Calculated properties

[SOGGA11] cubic Zr4Fe3RuCo16 (P-43m, #215) (remark: another spin order may be lower): total magnetic moment = 29.15 μB/formula unit
[HSE12] CrAsSe (P213): net magnetic moment = 3.0 μB/formula unit
[DFT (PBEsol)] trigonal K4HgC16 (P-3m1, #164): magnetic moment per formula unit = 0.00 μB
[DFT (PBE)] orthorhombic La2Te2S (Ibam, #72): magnetic moment = 0.00 μB/formula unit
[BEEF-vdW] Re2Pd5Cu (I4/mmm) (remark: doubtful; another spin order may be lower): net magnetic moment = 4.43 μB per formula unit
[DFT-LDA] rhombohedral MnFe3Pb4 (R3, #146) (remark: another spin order may be lower): net moment per formula unit = 10.17 μB
[r2SCAN+rVV10] rhombohedral RbTlSe (R3m, #160): net magnetic moment = 0.00 μB/formula unit
[r2SCAN meta-GGA] TiVO3 (R-3): magnetic moment per formula unit = 0.00 μB
[WC] trigonal CrTiWN3 (P-3m1, #164) (remark: another spin order may be lower): total spin moment = 2.04 μB/formula unit
[DFT (PBEsol)] monoclinic FeCo5 (P2/m, #10) (remark: another spin order may be lower): net moment = 10.43 μB/formula unit
[DFT-LDA] trigonal Ag2ReF6 (P-3m1, #164) (remark: another spin order may be lower): magnetic moment = 3.00 μB/formula unit
[r2SCAN+U] monoclinic Cu3WO5 (Pc, #7) (remark: the magnetic order is undecided): net moment per formula unit = 1.00 μB
[r2SCAN meta-GGA] tetragonal CoZrN (P4/nmm, #129) (remark: the magnetic order is undecided): magnetic moment per formula unit = 0.00 μB
[HSE06 hybrid DFT] rhombohedral BaFeNiP2O8 (R3, #146) (remark: another spin order may be lower): total spin moment = 6.00 μB per formula unit
[r2SCAN meta-GGA] orthorhombic Cs3NbSn5 (Cmcm, #63): net magnetic moment = 0.00 μB/formula unit
[BLYP] cubic MnTi2O4 (Fd-3m, #227) (remark: another spin order may be lower): net magnetic moment = 3.55 μB per formula unit
[r2SCAN+rVV10] triclinic Bi7CoSb24Se48 (P1, #1) (remark: the magnetic order is undecided): magnetic moment per formula unit = 2.96 μB
[r2SCAN+rVV10] tetragonal Sr11Bi10 (I4/mmm, #139): total magnetic moment = 0.78 μB per formula unit
[r2SCAN meta-GGA] tetragonal HfFeAl5 (P4/mmm, #123): total magnetic moment = 0.00 μB/formula unit
[r2SCAN meta-GGA] tetragonal MnPtCu2 (I4/mmm, #139): net moment per formula unit = 4.34 μB
[DFT (PBEsol)] CoNi12Ag3 (P4/mmm) (remark: another spin order may be lower): total spin moment = 8.28 μB/formula unit
[r2SCAN meta-GGA] orthorhombic Ti2BC (Cmcm, #63): magnetic moment = 0.00 μB/formula unit
[r2SCAN+rVV10] monoclinic SbSeI (C2/m, #12): total spin moment = 0.00 μB/formula unit
[r2SCAN+rVV10] rhombohedral BaAg4S3 (R-3c, #167): total spin moment per formula unit = 0.00 μB